DFT results

| formula | space group | case | functional | remark | result |
|---|---|---|---|---|---|
| YPd<sub>2</sub>Bi | Fm-3m, no. 225 | p-type carriers | r2SCAN + spin-orbit coupling | The undoped crystal's own electrons and holes change the coefficient by 10 μV/K or more up to 10²¹ per cm³ at 300 K, up to 10²¹ at 600 K and up to 10²¹ at 900 K, and the second set's often at heavier doping and lower temperature too. Those values hang on the overlap, and on giving electrons and holes the same relaxation time. HSE06 gives these bands no gap | S (300 K, doping 1e+18 cm⁻³) 4 μV/K; S (300 K, doping 1e+19 cm⁻³) 4 μV/K; S (300 K, doping 1e+20 cm⁻³) 5 μV/K; S (300 K, doping 1e+21 cm⁻³) 14 μV/K |
| cubic CeO<sub>2</sub> (110) on top of cubic ZnS (110) | - | - | r2SCAN+rVV10 | - | work of separation 1.25 J m-2; smallest cross-interface atomic separation 1.97 Å; interface dipole Δ -2.53 eV |
| alpha-germanium telluride | - | antimony-on-tellurium substitution (Sb<sub>Te</sub>), at the allowed chemical potentials that minimize its formation energy | r2SCAN+rVV10 with HSE06 band edges | - | formation energy at the VBM for charge state 0 0.79 eV; formation energy at the VBM for charge state -1 0.79 eV |
| Mn<sub>2</sub>FeZnC | P4/mmm, no. 123 | - | PET-OMat-S (machine-learned potential) | - | bulk modulus K 149 GPa |